Computed values

Ti3TaSi2 [Cmmm, No. 65] by DFT-PBEsol => softest optical mode frequency at q = 0 (negative if unstable) 160.9 cm^-1, λep 0.472, mean free path of electrons at 300 K 2.940 nm
HfTiP [P-62m, No. 189] by PET-MAD-S 1.6 (machine-learned potential) => softest optical mode frequency at q = 0 (negative if unstable) 104.5 cm^-1
HfZrSe2Te2 [P3m1, No. 156] by rVV10 => softest optical mode frequency at q = 0 (negative if unstable) 22.11 cm^-1
Nb4S3Se5 [P3m1, No. 156], -1.2% [1-100] uniaxial strain by r2SCAN+D3(BJ) => softest optical mode frequency at q = 0 (negative if unstable) 11.84 cm^-1
MgGaAl [I4mm] by PET-MAD-S 1.6 (machine-learned potential) => softest optical mode frequency at q = 0 (negative if unstable) 106.4 cm^-1
alpha-TiPt, under biaxial strain of +2% in the (001) plane by hybrid DFT (HSE06) => softest optical mode frequency at q = 0 (negative if unstable) 70.23 cm^-1
ZrAg2 [I4/mmm, No. 139] by optB88-vdW => softest optical mode frequency at q = 0 (negative if unstable) 130.6 cm^-1
SrCdOTe [P63mc] by hybrid DFT (HSE06) => softest optical mode frequency at q = 0 (negative if unstable) 36.73 cm^-1
Hf4TaW3Si4 [I-42m], -2.25% biaxial strain in the (001) plane by DFT (r2SCAN) => softest optical mode frequency at q = 0 (negative if unstable) -30.90 cm^-1
α-cadmium sulfate by DFT-PBEsol => softest optical mode frequency at q = 0 (negative if unstable) 62.78 cm^-1
Na2InAlTe4 [I-4] by DFT-PBEsol => softest optical mode frequency at q = 0 (negative if unstable) 31.43 cm^-1, mean clamped-ion dielectric constant 6.236, n_avg (long-wavelength limit, mean over directions) 2.497
Ba2PdLi [R3m, No. 160] by hybrid DFT (HSE06) (remark: doubtful: differences from other cells or methods may come from unequal k-meshes, smearings or other settings) => softest optical mode frequency at q = 0 (negative if unstable) 45.18 cm^-1
Cs2CaCd2Te4 [C2/m] by DFT (r2SCAN) => softest optical mode frequency at q = 0 (negative if unstable) 40.28 cm^-1, mean clamped-ion dielectric constant 5.298, n_avg (long-wavelength limit, mean over directions) 2.302
Ta5Zn3 [I4/mcm, No. 140] by PET-MAD-S 1.6 (machine-learned potential) => softest optical mode frequency at q = 0 (negative if unstable) 48.40 cm^-1
w-boron nitride, -4.5% [11-20] uniaxial strain by DFT-PBEsol => softest optical mode frequency at q = 0 (negative if unstable) 468.2 cm^-1, mean κ_lat (T = 300 K) 859.6 W/(m K), κ_lat ⊥ c at 300 K 894.5 W/(m K), lattice thermal conductivity κL along c at 300 K 789.9 W/(m K), lattice thermal conductivity (κxx + κyy + κzz)/3 at 300 K with one isotope per element 1568 W/(m K) [experiment: unstrained BN (hexagonal (α-BN), P63/mmc): thermal conductivity = 2.9 W/(m K) (along c); unstrained BN (phase not stated): thermal conductivity = 60 W/(m K) (ceramic, 298 to 373 K), thermal conductivity = 390 W/(m K) (in the basal plane, 300 K, pyrolytic, parallel to layers, 95.6% dense)]
FeSi-type ruthenium monosilicide [P213, No. 198], under biaxial strain of -3% in the (111) plane, other dimensions fixed by PET-MAD-S 1.6 (machine-learned potential) => softest optical mode frequency at q = 0 (negative if unstable) 131.6 cm^-1
MgCdSSe [P3m1, No. 156], under biaxial strain of +2% in the (0001) plane by DFT (r2SCAN) => softest optical mode frequency at q = 0 (negative if unstable) 29.08 cm^-1, mean clamped-ion dielectric constant 4.836, n_avg (long-wavelength limit, mean over directions) 2.199
ZrNi5As [P4/mmm, No. 123] by DFT-PBEsol => softest optical mode frequency at q = 0 (negative if unstable) 127.5 cm^-1, 300 K lattice-scattering resistivity in the basal plane 36.55 uOhm cm, phonon-limited resistivity along the c axis at 300 K 34.54 uOhm cm, λep 0.199, mean free path of electrons at 300 K 8.155 nm
Cd4Hg2SeTe5 [Cm, No. 8] by PET-OMat-S (machine-learned potential) => softest optical mode frequency at q = 0 (negative if unstable) 21.42 cm^-1
Ba2AlTaO6 [Fm-3m], at 8 GPa by DFT-PBEsol => softest optical mode frequency at q = 0 (negative if unstable) 144.8 cm^-1, mean clamped-ion dielectric constant 4.743, n_avg (long-wavelength limit, mean over directions) 2.178, ne − no 0.000
Mg5ScPd3Zn3 [Imm2, No. 44] by PET-OMat-S (machine-learned potential) => softest optical mode frequency at q = 0 (negative if unstable) 11.87 cm^-1
TaPdCu4 [F-43m] by DFT-PBEsol => softest optical mode frequency at q = 0 (negative if unstable) 104.1 cm^-1, λep 0.523, mean free path of electrons at 300 K 2.819 nm
CsLi2TeI [I4mm] by DFT-PBEsol => softest optical mode frequency at q = 0 (negative if unstable) 48.28 cm^-1, mean κ_lat (T = 300 K) 0.758 W/(m K), κ_lat ⊥ c at 300 K 0.946 W/(m K), lattice thermal conductivity κL along c at 300 K 0.381 W/(m K), lattice thermal conductivity (κxx + κyy + κzz)/3 at 300 K with one isotope per element 0.766 W/(m K), mean clamped-ion dielectric constant 4.145
Ge2O3 [P21/c, No. 14] by DFT (r2SCAN) => softest optical mode frequency at q = 0 (negative if unstable) 100.1 cm^-1, mean clamped-ion dielectric constant 5.367, n_avg (long-wavelength limit, mean over directions) 2.317